Calculated properties

Q: What does Boltzmann equation in r²SCAN+rVV10 give for PtSiS (space group Pca2$_{1}$) (temperature: 300)?
A: The direction-averaged lattice thermal conductivity κ$_{L}$ at 300 K from dispersion-corrected r2SCAN is 37.9 W m-1 K-1, the r2SCAN BTE phonon thermal conductivity κ$_{ph}$ in the direction of poorest heat conduction at 300 K is 29.28 W m-1 K-1, the κ$_{L}$ anisotropy (max/min) at 300 K from the r²SCAN phonon BTE is 1.51, the average relative linewidth ⟨Γ/ω⟩ at 300 K from the r2SCAN phonon Boltzmann equation is 0.20 % and the relative coherence contribution to the lattice thermal conductivity at 300 K (BTE, r2SCAN) is 0.00 %.

Task: estimate the Boltzmann equation in r²SCAN+rVV10 result for Cd4TeSe3 (space group P-43m) (temperature: 300).
Answer: direction-averaged lattice thermal conductivity κ$_{L}$ at 300 K from dispersion-corrected r2SCAN 3.8 W m-1 K-1, r2SCAN BTE phonon thermal conductivity κ$_{ph}$ in the direction of poorest heat conduction at 300 K 3.85 W m-1 K-1, κ$_{L}$ anisotropy (max/min) at 300 K from the r²SCAN phonon BTE 1.00, average relative linewidth ⟨Γ/ω⟩ at 300 K from the r2SCAN phonon Boltzmann equation 2.86 % and relative coherence contribution to the lattice thermal conductivity at 300 K (BTE, r2SCAN) 3.46 %